Calculated properties

Task: estimate the PET-MAD-S 1.6 (machine-learned potential) result for AuLiGa in F-43m, no. 216.
Answer: conventional cell volume 221.8 Å³, number of formula units Z 4 and volume per atom 18.49 Å³

Task: estimate the r2SCAN result for CaLaNiSi2 in C2/m, no. 12.
Answer: conventional cell volume (Z = 4) 418.0 Å³ and volume per atom 20.90 Å³

Q: What does vdW-DF-cx give for BaHgS2 in Pmc21, no. 26?
A: The conventional cell volume (16 atoms) is 436.3 Å³.

Task: estimate the r²SCAN+rVV10 result for Cs2Rb3KI6 in C2/m, no. 12.
Answer: conventional cell volume (24 atoms) 1210 Å³ and volume per atom 50.40 Å³

Task: estimate the SCAN+rVV10 result for Ca2RuN2 in I4/mmm, no. 139.
Answer: conventional cell volume 159.4 Å³ and number of formula units Z 2

Task: estimate the r2SCAN result for Pd3Ga2O6 in C2/m.
Answer: conventional cell volume 270.2 Å³ and number of formula units Z 2

Task: estimate the r²SCAN+rVV10 result for ZnO in P42/mnm, no. 136.
Answer: conventional cell volume (Z = 4) 97.79 Å³ and volume per atom 12.22 Å³

Q: What does PET-OMAD-S (machine-learned potential) give for La5Se4S in I4/mmm?
A: The conventional cell volume is 534.3 Å³ and the number of atoms in the cell is 20.

Task: estimate the PBEsol result for Hf4TiN5 in C2/m, no. 12.
Answer: conventional cell volume 219.7 Å³ and number of formula units Z 2

Q: What does HSE06 give for NdInOSe2 in P4/nmm, no. 129?
A: The conventional cell volume (Z = 2) is 221.7 Å³ and the volume per atom is 22.17 Å³.

Task: estimate the r²SCAN+rVV10 result for Cs2SnF6 in P-3m1, no. 164.
Answer: conventional cell volume (9 atoms) 166.8 Å³ and volume per atom 18.53 Å³

Q: What does r²SCAN+rVV10 give for HgPdS2 in P21/c, no. 14?
A: The conventional cell volume (Z = 2) is 162.6 Å³.

Q: What does r²SCAN+U give for MnSi(BO3)2 in R-3, no. 148?
A: The conventional cell volume (hexagonal axes) is 260.1 Å³ and the number of atoms in the cell is 30.

Task: estimate the optB86b-vdW result for GeS2F12 in Pnnm.
Answer: conventional cell volume 423.3 Å³ and number of formula units Z 2

Q: What does PET-OMat-S (machine-learned potential) give for NaCrSe2 in R-3m?
A: The conventional cell volume (hexagonal axes) is 253.6 Å³ and the number of atoms in the cell is 12.

Q: What does PBEsol give for MoS3 in Imma, no. 74?
A: The conventional cell volume is 296.9 Å³ and the number of atoms in the cell is 16.

Task: estimate the PBE result for TiCoPtAl in P4mm, no. 99.
Answer: conventional cell volume 56.21 Å³, number of formula units Z 1 and volume per atom 14.05 Å³

Q: What does r2SCAN give for MgZnSi2N4 in I-4, no. 82?
A: The conventional cell volume is 166.1 Å³ and the number of formula units Z is 2.

Q: What does r2SCAN give for YCo2Ga in Pmma, no. 51?
A: The conventional cell volume is 131.9 Å³ and the number of atoms in the cell is 8.

Task: estimate the r2SCAN result for LaCo2Ga5 in Immm.
Answer: conventional cell volume (Z = 2) 268.8 Å³

Q: What does GFN1-xTB (tight binding) give for ordered InAs0.5P0.5 in P-4m2, no. 115?
A: The conventional cell volume is 109.0 Å³, the number of atoms in the cell is 4 and the volume per atom is 27.24 Å³.

Task: estimate the rVV10 result for USOCl2 in R3m.
Answer: conventional cell volume (hexagonal axes) 359.6 Å³ and number of atoms in the cell 15

Task: estimate the r2SCAN result for Pd in Fm-3m.
Answer: conventional cell volume (4 atoms) 60.14 Å³ and volume per atom 15.04 Å³

Task: estimate the PET-OMat-S (machine-learned potential) result for SnSi2C3 in P3m1, no. 156.
Answer: conventional cell volume 74.34 Å³, number of formula units Z 1 and volume per atom 12.39 Å³

Task: estimate the HSEsol result for ZnBe4O5 in Cmc21, no. 36.
Answer: conventional cell volume 300.8 Å³ and number of formula units Z 4

Q: What does r2SCAN give for KICl2 in R-3m, no. 166?
A: The conventional cell volume (hexagonal axes) is 391.0 Å³ and the number of atoms in the cell is 12.

Q: What does PBEsol give for RbMoSO6 in P312 (remark: doubtful)?
A: The conventional cell volume (9 atoms) is 131.3 Å³.

Q: What does r²SCAN+D3(BJ) give for Zn2Cd3Te5 in I-4m2?
A: The conventional cell volume is 637.7 Å³ and the number of formula units Z is 2.

Task: estimate the r2SCAN result for Ta2NbB2 in P4/mbm.
Answer: conventional cell volume 125.7 Å³ and number of formula units Z 2

Q: What does OFR2 give for Sr2AlTaO6 in C2/m, no. 12?
A: The conventional cell volume is 235.6 Å³, the number of formula units Z is 2 and the volume per atom is 11.78 Å³.

Q: What does HSE06 give for LuCuO3 in Pnma, no. 62?
A: The conventional cell volume is 219.7 Å³ and the number of atoms in the cell is 20.

Task: estimate the LDA result for Fe3Ti2Si in P-3m1.
Answer: conventional cell volume (Z = 1) 67.62 Å³